{"compound": "MoCo2", "space_group": "No. 227", "method": "PBEsol+DMFT", "electronic heat capacity coefficient γ [mJ/(mol K²)]": 26.607}
{"compound": "LaRuCo2", "space_group": "R3m", "method": "PBEsol+DMFT", "electronic heat capacity coefficient γ [mJ/(mol K²)]": 35.240}
{"compound": "TiVSn2S8", "space_group": "P2/m", "method": "PBEsol+DMFT", "electronic heat capacity coefficient γ [mJ/(mol K²)]": 32.27}
{"compound": "NbIr", "space_group": "P4/mmm", "system": "(101) surface, 4.6 Å film", "method": "PBEsol+DMFT", "electronic heat capacity coefficient γ [mJ/(mol K²)]": 4.794}